Calculated properties

With GGA-PBEsol, we obtain for the v_I^× defect (6-fold site) in Ba4BiI5 [Immm] (30-atom host supercell, chemical potentials taken from the elemental phases) a defect formation energy of 3.51 eV.